SrLaMnNbO6 (P2_1) by r2SCAN => bulk modulus B0 145 GPa
Y6Ru5Ga (Immm) by r2SCAN => bulk modulus B0 110 GPa
TiTaRe2 (P3m1) by r2SCAN => bulk modulus B0 259 GPa
HoNiGa2 (Cmcm) by r2SCAN => bulk modulus B0 105 GPa
ScGa2RhO6 (P21/m) by r2SCAN => bulk modulus B0 171 GPa
ScMgAu2Si2 (P-6m2) by r2SCAN => bulk modulus B0 112 GPa
Zr2VS4 (C2/m) by r2SCAN => bulk modulus B0 84 GPa
Cs2LiV3F12 (R-3) by r2SCAN+U => bulk modulus B0 46 GPa